Computed values

Within DFT-r2SCAN, melt-quenched amorphous Al90La10 (remark: a learned potential made the glass) is found to have a Kubo-Greenwood resistivity at 300 K of 62.4 μΩ cm.
amorphous Zr67Ti33 was studied in DFT-r2SCAN (remark: a learned potential made the glass; some cells are partly ordered), where its Kubo-Greenwood resistivity at 300 K equals 154 μΩ cm.